Computed values

VPtTe4 (P2/m); PBEsol (remark: other calculations of this phase find no net moment); total magnetization per formula unit 1.59 μ_B
alpha-BeO; r2SCAN+rVV10; total magnetization per formula unit 0.00 μ_B
Co10SiGe (C2/m); PBEsol+SOC (remark: another spin order may be lower); total magnetization per formula unit 12.61 μ_B
LuTl (Pm-3m); r2SCAN; total magnetization per formula unit 0.00 μ_B
LiBePdBr5 (P2_1/m); r2SCAN+rVV10; total magnetization per formula unit 0.00 μ_B
La3Th (Pm-3m); r2SCAN; total magnetization per formula unit 0.00 μ_B
ZnAlPS (P3m1); HSEsol; total magnetization per formula unit 0.00 μ_B
Sc2Ni3Al4Si6 (I4/mmm); PBE; total magnetization per formula unit 0.00 μ_B